crystal & space group & method & result \\
\hline
CuAl3Se5 & P1 & r2SCAN meta-GGA & refractive index for light polarized at θ = 45° from z and φ = −52° from x 2.458; refractive index for light polarized at θ = 78° from z and φ = −154° from x 2.471; refractive index for light polarized at θ = 47° from z and φ = 105° from x 2.486 \\
Sm3Si6N11 & P4bm & r2SCAN meta-GGA & ordinary refractive index 2.253; refractive index for light polarized along the c axis 2.191 \\